DFT results

| Compound | Space group | System | Functional | Remark | Result |
|---|---|---|---|---|---|
| W2Ta | Cmmm | - | WC | doubtful: it includes the strain energy of another functional's geometry | formation energy -0.10 eV per atom |
| Mg2SeTe | I-42d | -0.75% biaxial strain in the (100) plane | r2SCAN | without LO-TO splitting | maximum zone-center phonon frequency (no LO-TO splitting) 306 cm^-1 |